Compound & Method & Remark & Result \\
\hline
W₅₀Nb₃₂Ni₁₈ metallic glass (at.%) & r²SCAN & a learned potential made the glass; some cells are partly ordered; this method failed its lab check & total thermal conductivity (100 K) 2.34 W/(m K); total thermal conductivity (150 K) 3.35 W/(m K); total thermal conductivity (200 K) 4.33 W/(m K); total thermal conductivity (250 K) 5.29 W/(m K); total thermal conductivity (400 K) 8.18 W/(m K); total thermal conductivity (500 K) 10.1 W/(m K) \\
W₇₄Pt₈P₁₈ metallic glass (at.%) & r²SCAN & a learned potential made the glass; this method failed its lab check & total thermal conductivity (600 K) 9.64 W/(m K) \\